Computed values

Compound	Space group	Case	Method	Remark	Result
amorphous Mo42Cu36Al22	-	-	r2SCAN	a learned potential made the glass; the alloy has partly unmixed	total DOS at the Fermi level 0.51 per eV per atom; bare band specific-heat coefficient γ_b 1.4 ×10⁻⁴ k_B/K per atom
Pt2PdBa	R-3m, #166	-	r2SCAN	-	E_above_hull 0.0 meV atom⁻¹; energy of cohesion 5.06 eV per atom; D(E_F) 0.64 per eV per atom; band value of the electronic specific heat coefficient 6.04 mJ/(mol K²); crystal density 12.99 g/cm^3; SOC-corrected formation energy -0.659 eV per atom
Zn3Sr2	Immm, #71	-	r2SCAN	-	E_above_hull 6 meV atom⁻¹; energy of cohesion 1.82 eV per atom; D(E_F) 0.46 per eV per atom; band value of the electronic specific heat coefficient 5.45 mJ/(mol K²); crystal density 4.69 g/cm^3
VPd5	Cmmm	(010) surface, 5.7 Å film	PBEsol+DMFT	-	Sommerfeld coefficient γ 16.050 mJ/(mol K²)
TlCoSi	P21/m, #11	-	PBEsol+DMFT	-	Sommerfeld coefficient γ 5.199 mJ/(mol K²)
Al3Pd2Ca4	C2/m, #12	-	r2SCAN	-	E_above_hull 59 meV atom⁻¹; energy of cohesion 3.56 eV per atom; D(E_F) 0.53 per eV per atom; band value of the electronic specific heat coefficient 11.25 mJ/(mol K²); crystal density 3.42 g/cm^3
Rb2SeCl6	Fm-3m, #225	-	r2SCAN+rVV10	-	vib. entropy (50 K) 63.9 J/(mol K); vib. entropy (100 K) 155.7 J/(mol K); vib. entropy (200 K) 283.5 J/(mol K); vib. entropy (298 K) 367.2 J/(mol K); vib. entropy (600 K) 520.2 J/(mol K); vib. entropy (1000 K) 634.5 J/(mol K)
Ga3Rh2NiZr3	P-62m, #189	-	r2SCAN	-	E_above_hull 0.0 meV atom⁻¹; energy of cohesion 5.40 eV per atom; D(E_F) 0.49 per eV per atom; band value of the electronic specific heat coefficient 10.44 mJ/(mol K²); crystal density 8.37 g/cm^3
Y2Ga2Al	P4/mbm	-	r2SCAN	-	E_above_hull 2 meV atom⁻¹; energy of cohesion 4.21 eV per atom; D(E_F) 0.54 per eV per atom; band value of the electronic specific heat coefficient 6.35 mJ/(mol K²); crystal density 5.26 g/cm^3
Al2Ir	Cmcm, #63	-	r2SCAN	-	E_above_hull 0.0 meV atom⁻¹; energy of cohesion 5.65 eV per atom; D(E_F) 0.17 per eV per atom; band value of the electronic specific heat coefficient 1.20 mJ/(mol K²); crystal density 9.03 g/cm^3; SOC-corrected formation energy -0.869 eV per atom
GaB3N4	P-43m, #215	-	r2SCAN	-	mean linear expansion coefficient α at 300 K 2.893 ×10⁻⁶ K⁻¹; Grüneisen γ(300 K) 1.034; heat capacity C_p at 300 K 93.12 J/(mol K); 298.15 K entropy 53.568 J/(mol K)
Ta2CTe2	P-3m1, #164	-	r2SCAN+rVV10	-	E_above_hull 0.0 meV atom⁻¹; energy of cohesion 6.44 eV per atom; D(E_F) 0.17 per eV per atom; band value of the electronic specific heat coefficient 2.05 mJ/(mol K²); crystal density 10.59 g/cm^3; SOC-corrected formation energy -0.552 eV per atom